Simulation summary

Q: What does DFT-r2SCAN give for Zr2CoAs in P2_1/m, #11?
A: The energy above hull is 22 meV/atom, the cohesive energy is 5.57 eV/atom, the states at Fermi level is 0.59 per eV per atom, the unenhanced Sommerfeld coefficient is 5.60 mJ/(mol K²) and the density is 7.41 g/cm³.

Task: estimate the r2SCAN+rVV10 result for La4Sb3Se in P2/c.
Answer: energy above hull 2 meV/atom, cohesive energy 5.22 eV/atom, states at Fermi level 0.31 per eV per atom, unenhanced Sommerfeld coefficient 5.84 mJ/(mol K²), density 6.26 g/cm³ and formation energy with spin-orbit coupling -1.722 eV/atom

Task: estimate the DFT-r2SCAN result for Y4AuAl12 in Im-3m, #229.
Answer: energy above hull 19 meV/atom, cohesive energy 4.21 eV/atom, states at Fermi level 0.31 per eV per atom, unenhanced Sommerfeld coefficient 12.4 mJ/(mol K²), density 4.48 g/cm³ and formation energy with spin-orbit coupling -0.508 eV/atom

Q: What does r2SCAN+rVV10 give for SrCuSb in P6_3/mmc, #194?
A: The vibrational entropy (50 K) is 16.5 J/(mol K), the vibrational entropy (100 K) is 49.2 J/(mol K), the vibrational entropy (200 K) is 94.2 J/(mol K), the vibrational entropy (298 K) is 122.7 J/(mol K), the vibrational entropy (600 K) is 174.3 J/(mol K) and the vibrational entropy (1000 K) is 212.4 J/(mol K).